First-principles data

| Compound | Space group | Functional | Remark | Result | measured |
|---|---|---|---|---|---|
| CsI | Fm-3m | DFT (PBEsol) | doubtful | average Grüneisen parameter at 300 K 1.657 | CsI (Pm-3m): Grüneisen parameter = 1.94 |
| lithium barium bismuth sulfide LiBaBiS₃ | #11 | r²SCAN+rVV10 shifted to the HSE06 gap | - | long-wavelength limit of the optical refractive index n_∞ 2.64; high-frequency dielectric constant ε_∞ 6.96; optical constant n at 589 nm 2.88; long-wavelength refractive-index anisotropy 0.117; Δn(589 nm) 0.166; direct absorption onset at α = 1 μm⁻¹ 2.65 eV | - |